Crystal & Space group & Theory & Result \\
\hline
In2Al2NAs3 & P3m1 & GFN1-xTB (tight binding) & unit cell volume 169.8 Å³; number of formula units Z 1 \\
orthorhombic ZnSnO₂ & Imma, No. 74 & MACE-MPA-0+D3(BJ) (machine-learned potential) & unit cell volume 274.8 Å³; number of atoms in the cell 16 \\
Ga2AsBi & R3m & DFT (PBEsol) & unit cell volume (hexagonal axes) 326.3 Å³; number of formula units Z 3 \\
tetragonal Ta₂Mo & I4/mmm, No. 139 & revTPSS & unit cell volume (6 atoms) 100.7 Å³; volume per atom 16.79 Å³ \\
rhombohedral TiTa & R-3m, No. 166 & PET-MAD-S 1.6 (machine-learned potential) & unit cell volume (hexagonal axes, Z = 3) 108.4 Å³; volume per atom 18.07 Å³ \\
hexagonal TiWRuC & P-6m2, No. 187 & DFT (PBEsol) & unit cell volume (8 atoms) 99.39 Å³ \\
rhombohedral BaSrTi₂O₆ & R3m, No. 160 & r²SCAN+rVV10 & unit cell volume (hexagonal axes) 370.2 Å³; number of atoms in the cell 30 \\
monoclinic Co₃IrGe₄ & C2/m, No. 12 & r²SCAN+rVV10 & unit cell volume (16 atoms) 217.7 Å³ \\
HoScRh8B8 & P-4m2 & r2SCAN meta-GGA & unit cell volume (18 atoms) 205.0 Å³; volume per atom 11.39 Å³ \\
tetragonal CuAlGeS₄ & I-4, No. 82 & r2SCAN meta-GGA & unit cell volume (Z = 2) 285.7 Å³; volume per atom 20.41 Å³ \\
Th2Cu2Sn & P4/mbm & r2SCAN meta-GGA & unit cell volume (10 atoms) 227.8 Å³ \\
MgCr2Ge2 & I4/mmm & DFT (PBE) & unit cell volume 166.1 Å³; number of formula units Z 2 \\
monoclinic Ti₂RhSi₂ & C2/m, No. 12 & PET-OMat-S (machine-learned potential) & unit cell volume 299.3 Å³; number of formula units Z 4 \\
orthorhombic HfO₂ & Pca2₁, No. 29 & r2SCAN meta-GGA & unit cell volume 133.6 Å³; number of atoms in the cell 12; volume per atom 11.13 Å³ \\
tetragonal MgZrRuAu & P4mm, No. 99 & PET-OMat-S (machine-learned potential) & unit cell volume (Z = 1) 71.34 Å³; volume per atom 17.84 Å³ \\
NaYI4 & P2/m & r²SCAN+rVV10 & unit cell volume (6 atoms) 234.5 Å³; volume per atom 39.08 Å³ \\
trigonal ScHfSnN & P-3m1, No. 164 & r²SCAN+SOC & unit cell volume 133.7 Å³; number of atoms in the cell 8 \\
rhombohedral CsLaSTe & R3m, No. 160 & PET-MAD-S 1.6 (machine-learned potential) & unit cell volume (hexagonal axes, 12 atoms) 448.7 Å³ \\
rhombohedral YFe₃ & R-3m, No. 166 & MACE-MPA-0 (a learned potential that was trained on PBE), at its own relaxed structure and not DFT's & unit cell volume (hexagonal axes, 36 atoms) 559.8 Å³ \\
orthorhombic BaMg₂Sn & Cmcm, No. 63 & r2SCAN meta-GGA & unit cell volume 482.9 Å³; number of atoms in the cell 16 \\
orthorhombic BaAu₂SnSe₄ & I222, No. 23 & PET-OMat-S (machine-learned potential) & unit cell volume 489.4 Å³; number of formula units Z 2; volume per atom 30.59 Å³ \\
TiB3N4 & Pm & r2SCAN meta-GGA & unit cell volume (8 atoms) 62.09 Å³ \\
monoclinic Cd₂Zn₄SSe₅ & Cm, No. 8 & PET-MAD-S 1.6 (machine-learned potential) & unit cell volume 577.7 Å³; number of formula units Z 2; volume per atom 24.07 Å³ \\
rhombohedral LaLuAl₂O₆ & R32, No. 155 & DFT (PBE) & unit cell volume (hexagonal axes) 321.7 Å³; number of formula units Z 3 \\
tetragonal Al₂AsP & P4/mmm, No. 123 & DFT (PBE) & unit cell volume (4 atoms) 70.13 Å³; volume per atom 17.53 Å³ \\
In2PSb & P21/m & PET-OMAD-S (machine-learned potential) & unit cell volume 189.5 Å³; number of formula units Z 2 \\
tetragonal Ga₃N₂As & I-4m2, No. 119 & SG4 & unit cell volume (12 atoms) 173.7 Å³; volume per atom 14.47 Å³ \\
AlInSe2 & P1 & r²SCAN+D4 & unit cell volume (4 atoms) 107.7 Å³ \\
orthorhombic BaMgMnBi₂ & Pnma, No. 62 & r2SCAN meta-GGA & unit cell volume 643.6 Å³; number of atoms in the cell 20 \\
tetragonal Nb₃Si₂ & P4/mbm, No. 127 & DFT (PBEsol) & unit cell volume 156.1 Å³; number of formula units Z 2 \\
monoclinic CaTlBr₃ & P2₁/m, No. 11 & rVV10 & unit cell volume 340.5 Å³; number of formula units Z 2; volume per atom 34.05 Å³ \\
orthorhombic Tl₃OI & Pnma, No. 62 & r²SCAN+rVV10 & unit cell volume 626.8 Å³; number of formula units Z 4 \\